Crystal & Space group & Functional & Conventional cell volume [Å³] & Number of formula units Z \\
\hline
RaY2F8 & C2/m, #12 & DFT (r2SCAN) & 317.7 & 2 \\